First-principles data

When CuAgAl₂ (space group #63) is calculated with r2SCAN, the E_hull is 91 meV per atom, the cohesive energy of the solid is 3.56 eV atom⁻¹, the D(EF) is 0.27 per eV per atom, the Sommerfeld constant without mass enhancement is 2.56 mJ/(mol K²) and the volumetric mass density is 6.29 g/cm³. We ran r2SCAN on Ca₂MnPt₄Ge₃ (space group #115) and found that its E_hull is 26 meV per atom, its cohesive energy of the solid is 5.02 eV atom⁻¹, its D(EF) is 0.54 per eV per atom, its Sommerfeld constant without mass enhancement is 12.7 mJ/(mol K²), its volumetric mass density is 10.06 g/cm³ and its ΔEf with SOC is -0.823 eV atom⁻¹. We ran r2SCAN on ZnSc₄Se₂S (space group #10) and found that its E_hull is 73 meV per atom, its cohesive energy of the solid is 4.70 eV atom⁻¹, its D(EF) is 0.36 per eV per atom, its Sommerfeld constant without mass enhancement is 6.72 mJ/(mol K²) and its volumetric mass density is 4.58 g/cm³. When Sr2AgZn7 (space group P-4m2) is calculated with r2SCAN, the E_hull is 38 meV per atom, the cohesive energy of the solid is 1.90 eV atom⁻¹, the D(EF) is 0.51 per eV per atom, the Sommerfeld constant without mass enhancement is 12.1 mJ/(mol K²) and the volumetric mass density is 6.02 g/cm³.